[r2SCAN meta-GGA] SmYO₂Br₂ (Pmma) (remark: 4f moments left out): net spin moment = 0.00 μ_B/atom
[r²SCAN with HSE06 band edges] Li3NbO4 (P2/c), interstitial O, in the growth that favours it most: formation energy in the -2 charge state with the Fermi level at the valence band maximum = 9.74 eV
[r²SCAN with HSE06 band edges] Lu2Ti4O11 (C2/c), Ti on Lu's site (remark: further charges may be stable): zero-phonon transition energy for hole capture by the q = 0 defect = 3.81 eV, relaxation energy for hole capture in charge state 0 = 0.84 eV, average phonon energy for hole capture in charge state 0 = 78 meV, lower-bound Huang-Rhys factor for capture of a hole by the defect with charge 0 = 10.7, classical barrier ΔE_b for non-radiative hole capture in the 0 charge state = 2.63 eV, photoluminescence peak energy for radiative recombination of a valence-band hole with the defect in charge state 0 = 2.97 eV
[r2SCAN meta-GGA] LiLa2SbO6 (P21/c): average QTAIM atomic volume of Li = 3.1 Å3, average QTAIM atomic volume of La = 18.0 Å3, average QTAIM atomic volume of Sb = 8.6 Å3, average QTAIM atomic volume of O = 13.5 Å3
[HSE06 hybrid DFT] Ho3CuSiS7 (P63), (11-20) surface, ending in Ho (out of HoS) over Ho, S (out of HoS) and S, from the bulk band edges (remark: 4f levels left out): valence band maximum below the vacuum level = 4.74 eV
[r²SCAN with HSE06 band edges] crystalline NbAlN2 on amorphous Al2O3 (remark: a learned potential made the glass; doubtful): Φ_Bp = 3.929 eV
[r²SCAN+rVV10] C₁₂H₁₂Cl₃FN₄O₃S (P1): distance to the convex hull = 248 meV/atom, cohesive energy E_c = 4.69 eV per atom, crystal density = 1.74 g/cm3
[r²SCAN+rVV10+SOC] CoC₂N₂S₂ (C2/m): net spin moment = 0.43 μ_B/atom
[HSE06 hybrid DFT] beta-silicon nitride, magnesium–boron complex (Mg_Si–B_Si): metastable charge-state transition level (0/-1) referenced to the VBM = 1.08 eV, metastable charge-state transition level (0/-1) under the CBM = 4.70 eV, metastable charge-state transition level (-1/-2) referenced to the VBM = 1.06 eV, metastable charge-state transition level (-1/-2) under the CBM = 4.72 eV
[r2SCAN meta-GGA] orthorhombic barium orthosilicate (Pnma), neutral vacant silicon site, Si-rich: net moment change = 0.0 Bohr magnetons
[r²SCAN+rVV10] CuPdSbS3 (P212121): κ_ph,a (300 K, r2SCAN BTE) = 2.60 W/m·K, r2SCAN lattice thermal conductivity κ_L in the b direction at 300 K from the phonon Boltzmann equation = 4.12 W/m·K, c-axis phonon thermal conductivity κ_ph at T = 300 K (Boltzmann transport equation, r²SCAN meta-GGA) = 2.59 W/m·K, Λ_50 at 300 K (phonon BTE, r2SCAN) = 60.0 nm, r2SCAN-BTE orientationally averaged lattice thermal conductivity at 300 K in the isotopically pure limit = 3.14 W/m·K, proportion of heat-carrying phonon scattering due to four-phonon interactions in an r2SCAN BTE calculation at 300 K = 9.3 %
[r²SCAN+rVV10] Ba₂PtGaN (P2₁/m): Ba 5p electron count per atom (filled states) = 5.9, DOS-weighted average of E − E_F over occupied Ba 5p states = -13.84 eV, Pt 5d electron count per atom (filled states) = 9.3, DOS-weighted average of E − E_F over occupied Pt 5d states = -3.17 eV, Ga 4s electron count per atom (filled states) = 1.3, DOS-weighted average of E − E_F over occupied Ga 4s states = -6.53 eV
[r2SCAN meta-GGA] La₂Rh₄CuGa₃ (P4̄m2) (remark: metallic, and in good metals electrons carry most of the heat): Pugh's ratio B/G = 4.80, v_l = 4.32 km s⁻¹, shear-wave speed c_s = 1.75 km s⁻¹, average elastic wave velocity v_m = 1.98 km s⁻¹, Debye temperature T_D = 222 K, minimum phonon thermal conductivity = 0.62 W/m·K
[r²SCAN with HSE06 band edges] Zr₂Pt₂GaSb (I4̄2d), substitutional nitrogen on the antimony site, at the chemical potential limit most favorable to the defect: formation energy in the 0 charge state with the Fermi level at the valence band maximum = 5.34 eV, formation energy in the -1 charge state with the Fermi level at the valence band maximum = 6.11 eV, formation energy in the -2 charge state with the Fermi level at the valence band maximum = 7.20 eV, formation energy in the -3 charge state with the Fermi level at the valence band maximum = 8.37 eV, formation energy in the -4 charge state with the Fermi level at the valence band maximum = 9.72 eV
[r²SCAN+rVV10 with HSE06 band edges] 2H-molybdenum ditelluride, substitutional fluorine on the tellurium site, at the chemical potential limit most favorable to the defect: formation energy for E_F in the middle of the band gap = 1.74 eV
[r2SCAN meta-GGA] Hf₂AuAl₂ (C2/m): average QTAIM atomic volume of Hf = 16.7 Å3, average QTAIM atomic volume of Au = 29.6 Å3, average QTAIM atomic volume of Al = 15.0 Å3
[r²SCAN+U] Ni₂In₂O₅ (P3̄m1): crystal density = 6.68 g/cm3, energy relative to competing phases = 205 meV/atom
[r2SCAN meta-GGA] AcRhPO (P4/nmm): magnetic moment at the Rh site = 0.33 Bohr magnetons, magnetic moment at the P site = 0.03 Bohr magnetons
[r²SCAN + SOC] Ta₂Co₃Ir₃ (Pmmm): Ta orbital moment for magnetization along the a axis = -0.008 Bohr magnetons, μ_orb of Ta (spins ∥ b) = -0.006 Bohr magnetons
[r2SCAN meta-GGA] PtSbS (P2₁3): unscreened Drude plasma frequency ħω_p = 2.64 eV, lowest-energy plasmon = 19.47 eV, fraction of incident sunlight absorbed by an opaque specimen = 53 %, VLT (10 nm film) = 35 %, average interband contribution to Im(ε) in the 800–2500 nm range = 33
[r²SCAN with HSE06's shift] amorphous Si51Ca22B14Al13 oxide (remark: a learned potential made the glass): calculated Tauc band gap = 6.94 eV, refractive index n at λ = 633 nm = 1.556
[r²SCAN+rVV10 shifted to the HSE06 gap] KCuSbCl₆ (P1): calculated E_onset − E_g = 0.02 eV, photon energy at which the direct absorption coefficient reaches 10 μm⁻¹ = 4.99 eV, direct contribution to the absorption coefficient at 589 nm = 0.00 per μm, limiting efficiency of a 0.5-micrometre-thick solar cell based on the direct absorption spectrum = 11.6 %
[r2SCAN meta-GGA] HfFeZn₁₁ (C2/m): mean net atomic charge of Hf from Bader analysis = 1.49 e, mean net atomic charge of Fe from Bader analysis = -0.08 e, mean net atomic charge of Zn from Bader analysis = -0.13 e
[r²SCAN+U] CoGa(BO3)2 (R-3): mean onsite force constant of the cobalt atoms = 477 N/m, mean onsite force constant of the gallium atoms = 254 N/m, mean onsite force constant of the boron atoms = 621 N/m, mean onsite force constant of the oxygen atoms = 387 N/m